Simulation summary

Formula; Space group; Method; Result
tetragonal LiTaO3; P4/mbm; MACE-MPA-0 (machine-learned potential); volume of the unit cell (Z = 2) 116.6 Å³
antifluorite Rb2O; Fm-3m; r2SCAN; "volume of the conventional unit cell 307.2 Å³; number of atoms in the cell 12"
rhombohedral Sb4Te3; R-3m; r²SCAN+D4; "cell volume (hexagonal axes) 1361 Å³; number of atoms in the cell 42"
orthorhombic LaPtThN3; Imm2; r2SCAN; "unit cell volume 184.4 Å³; number of formula units Z 2"
orthorhombic ZrGe; Cmcm; PBEsol; "unit-cell volume 166.2 Å³; number of atoms in the cell 8"
trigonal Sn3C; P-3m1; HSE06; conventional cell volume (Z = 2) 189.0 Å³
InGa4As2Sb3; Imm2; HISS; "unit cell volume 539.3 Å³; number of formula units Z 2"
PbSi6C2Ge5; R3m; MACE-MPA-0 (machine-learned potential); unit cell volume (hexagonal axes, 42 atoms) 828.6 Å³
orthorhombic Ti2CN; Pmm2; PET-OMat-S (machine-learned potential); "cell volume (4 atoms) 41.12 Å³; volume per atom 10.28 Å³"
CaTi2SnO6; Cmc21; r2SCAN; "unit-cell volume 490.8 Å³; number of formula units Z 4"
monoclinic La3NOS2; C2/m; HSE06; "cell volume 643.2 Å³; number of formula units Z 4"
rhombohedral LaLuS2; R3m; r2SCAN; "cell volume V (hexagonal axes) 272.9 Å³; number of formula units Z 3; volume per atom 22.74 Å³"